| formula | space group | system | functional | remark | result |
|---|---|---|---|---|---|
| cubic In<sub>2</sub>Ni | Fm-3m | - | PBEsol+DMFT | - | theoretical E<sub>g</sub> 0.0 eV |
| orthorhombic HfIn<sub>2</sub>Pd<sub>3</sub> | Cmmm | - | DFT (r2SCAN) | - | Hf-site V<sub>zz</sub> 4.37 ×10²¹ V/m²; EFG asymmetry (Hf) 0.75; Hf quadrupolar coupling magnitude 356 MHz; highest nuclear quadrupole resonance frequency of hafnium 71.6 MHz |
| AgSbH2Cl8 | C2/m | - | hybrid DFT (HSE06) | - | theoretical min. direct gap 2.29 eV; theoretical electronic band gap E<sub>g</sub> with SOC included 2.28 eV; theoretical minimum direct band gap with spin-orbit coupling 2.28 eV |
| monoclinic C<sub>2</sub>H<sub>12</sub>FFeN<sub>6</sub>O<sub>8</sub>S<sub>2</sub> | C2/c | - | r2SCAN+rVV10 | - | S quadrupolar coupling magnitude 4.72 MHz; highest nuclear quadrupole resonance frequency of sulfur 2.72 MHz; F-site V<sub>zz</sub> 8.41 ×10²¹ V/m²; EFG asymmetry (F) 0.45 |
| MnWO4 | P21/c | - | r2SCAN+U shifted to the HSE06 gap | - | theoretical excess of the optical onset over the energy gap 0.63 eV; direct optical absorption onset E<sub>onset</sub> at 10 μm⁻¹ 2.56 eV; direct-transition absorption coefficient α(589 nm) 2.1 per μm; ideal solar cell efficiency for a 0.5 μm thick absorber with direct absorption only 18.5 % |
| CdGe2VO6 | R3 | - | r2SCAN+U | - | theoretical E<sub>g</sub> 0.7 eV |
| tetragonal zircon BiO<sub>4</sub>V | - | holes | HSE06 + spin-orbit coupling | - | absolute Seebeck coefficient S(T = 300 K) at doping level N = 1e+18 cm⁻³ 544 μV K⁻¹; absolute Seebeck coefficient S(T = 300 K) at doping level N = 1e+19 cm⁻³ 348 μV K⁻¹; absolute Seebeck coefficient S(T = 300 K) at doping level N = 1e+20 cm⁻³ 166 μV K⁻¹; absolute Seebeck coefficient S(T = 300 K) at doping level N = 1e+21 cm⁻³ 57 μV K⁻¹ |
| Cd3O2Cl2 | P21/c | holes | r2SCAN + spin-orbit coupling | - | absolute Seebeck coefficient S(T = 600 K) at doping level N = 1e+18 cm⁻³ 731 μV K⁻¹; absolute Seebeck coefficient S(T = 600 K) at doping level N = 1e+19 cm⁻³ 533 μV K⁻¹; absolute Seebeck coefficient S(T = 600 K) at doping level N = 1e+20 cm⁻³ 337 μV K⁻¹; absolute Seebeck coefficient S(T = 600 K) at doping level N = 1e+21 cm⁻³ 159 μV K⁻¹ |
| TaCu2Au3 | P4/mmm | - | DFT (r2SCAN) | - | ε<sub>1</sub> at 633 nm -12; imaginary permittivity ε″ at 633 nm 13 |
| ferroelectric LiNbO3 | R3c | N on O's site | r2SCAN with HSE06 band edges | - | ZPL energy for electron capture by the 0 charge state 3.01 eV; relaxation energy for electron capture in charge state 0 1.06 eV; average phonon energy ⟨ħω⟩ for electron trapping at a defect of charge 0 65 meV; lower-bound Huang-Rhys factor for capture of an electron by the defect with charge 0 16.3; classical barrier for electron capture by multiphonon emission at a center of charge 0 0.90 eV; photoluminescence peak energy for radiative recombination of a conduction-band electron with the defect in charge state 0 1.95 eV |
| monoclinic Br<sub>2</sub>CaO | Cm | - | r2SCAN shifted to the HSE06 gap | - | index of refraction for b-polarized light (589 nm) 1.74; refractive index at 589 nm in a direction 20° from the a axis 1.76; RI at 589 nm (42° from the c axis) 2.31 |
| monoclinic Ba<sub>2</sub>NpO<sub>6</sub>Tl | C2/m | - | hybrid DFT (HSE06) | - | theoretical E<sub>g</sub> 2.2 eV |
| tetragonal Al<sub>2</sub>As<sub>6</sub>Ga<sub>3</sub>Zn | P-4m2 | - | DFT (r2SCAN) | - | width of the hyperbolic energy window 0.00 eV; C* 11; lightness index L* 58; redness (a*) -2; b* value -11; minimum plasma energy over polarizations 1.23 eV |
| tetragonal Ag<sub>2</sub>F<sub>6</sub>Rh | P4<sub>2</sub>/mnm | - | DFT (r2SCAN) | - | net magnetization 0.1 Bohr magnetons per atom |
| monoclinic InLa<sub>4</sub>SbSe<sub>2</sub> | P2/m | - | DFT (LDA) | doubtful: it includes the strain energy of another functional's geometry | ΔE<sub>f</sub> -1.4 eV per atom |
| triclinic CaCo<sub>6</sub>O<sub>12</sub> | P-1 | temperature: 300 | r2SCAN+U | - | relative weight of four-phonon processes in the scattering of heat-conducting phonons at 300 K (r2SCAN+U Boltzmann transport) 4.5 %; phonon mean free path at 50% cumulative lattice thermal conductivity at 300 K (BTE, r2SCAN+U) 43.5 nm |
| Si8H19AlCl2N2 | P21, #4 | - | mBJ | doubtful | harmonic average of the effective mass of holes over crystal directions 5.359 m_0 |
| Au4AgIn | C2/m | +0.8% uniaxial strain along [001] | DFT (LDA) | - | electronic DOS in a window of about ±0.2 eV centered on the Fermi energy 0.305 states/eV per atom; strain energy 0.299 meV atom⁻¹; uniaxial normal stress (compression negative) 0.096 GPa |
| hexagonal MnNiSi | P-62m | - | DFT (r2SCAN) | - | d<sub>NN</sub>(Ni–Si) 2.27 angstrom; d<sub>NN</sub>(Mn–Si) 2.49 angstrom |
| CoAl4B2O10 | P21/c | - | r2SCAN+U | - | root-mean-square displacement of cobalt atoms along a at 298 K 0.065 angstrom; rms displacement u<sub>rms</sub> of Co along [010] at T = 298 K 0.057 angstrom; rms displacement of Co along c at 298 K 0.065 angstrom; root-mean-square displacement of aluminum atoms along a at 298 K 0.055 angstrom; rms displacement u<sub>rms</sub> of Al along [010] at T = 298 K 0.057 angstrom; rms displacement of Al along c at 298 K 0.053 angstrom |
| hexagonal CrHfSi | P-62m | - | DFT (r2SCAN) | - | magnetic moment on the hafnium atom -0.23 μ_B; magnetic moment on the chromium atom 2.14 μ_B |
| ZrTiGe | I4/mmm | - | DFT (r2SCAN) | - | ΔE<sub>f</sub> -0.8 eV per atom |
| trigonal AlPSSi | P3m1 | - | PET-OMat-S+D3(BJ) (machine-learned potential) | - | lowest zone-center optical phonon frequency (negative if imaginary) 76.33 cm-1 |
| orthorhombic Al<sub>3</sub>GaSr<sub>2</sub> | Pmm2 | - | DFT (r2SCAN) | - | resistivity–mean free path product along the worst axis 34.9 ×10⁻¹⁶ Ω m² |
| tetragonal AsO<sub>4</sub>Ru | I4<sub>1</sub>md | - | DFT (r2SCAN) | - | elastic stiffness constant C<sub>11</sub> 482 GPa; elastic stiffness constant C<sub>12</sub> 17.4 GPa; elastic stiffness constant C<sub>13</sub> 126 GPa; elastic stiffness constant C<sub>33</sub> 572 GPa; elastic stiffness constant C<sub>44</sub> 118 GPa; elastic stiffness constant C<sub>66</sub> 31.1 GPa |
| monoclinic GaO<sub>4</sub>V | C2/m | H at an interstitial site (H<sub>i</sub>), in the growth that favours it most | r2SCAN with HSE06 band edges | - | defect formation enthalpy with the Fermi energy at midgap -0.28 eV |
| orthorhombic La<sub>2</sub>Mg<sub>4</sub>PtRh | Amm2 | - | DFT (r2SCAN) | - | La 5d partial density of states at the Fermi level per eV per La atom 1.02; La 4f partial density of states at the Fermi level per eV per La atom 0.11; Rh 4d partial density of states at the Fermi level per eV per Rh atom 0.34; Pt 5d partial density of states at the Fermi level per eV per Pt atom 0.14 |
| tetragonal CaPPt | I4<sub>1</sub>md | - | DFT (r2SCAN) | - | wavelength of the reflectance dip 670 nm; reflectivity at the dip 38 % |
| triclinic Ca<sub>2</sub>Mg(PO<sub>4</sub>)<sub>2</sub>·2H<sub>2</sub>O | P-1 | conduction electrons | HSE06 + spin-orbit coupling | - | absolute Seebeck coefficient S(T = 900 K) at doping level N = 1e+18 cm⁻³ -542 μV K⁻¹; absolute Seebeck coefficient S(T = 900 K) at doping level N = 1e+19 cm⁻³ -345 μV K⁻¹; absolute Seebeck coefficient S(T = 900 K) at doping level N = 1e+20 cm⁻³ -162 μV K⁻¹ |
| rhombohedral FeO<sub>24</sub>P<sub>6</sub>Ta<sub>3</sub> | R3 | - | r2SCAN+U and HSE06 | - | highest polar longitudinal optical phonon frequency 1304 cm-1 |
| Rh2InGa | P4/mmm | - | DFT (r2SCAN) | - | electron occupation of the 4d subshell per rhodium atom 8.5; occupied Rh 4d band center relative to the Fermi level -2.71 eV; electron occupation of the 5s subshell per indium atom 0.9; occupied In 5s band center relative to the Fermi level -7.35 eV; electron occupation of the 5p subshell per indium atom 2.0; occupied In 5p band center relative to the Fermi level -4.55 eV |
| beryllium telluride (110) on top of Sb<sub>2</sub>AsS<sub>2</sub>(20-1) | - | - | r2SCAN+rVV10 | - | work of interfacial separation 0.265 J/m²; shortest interatomic distance across the interface 3.48 angstrom; interfacial dipole energy -0.305 eV |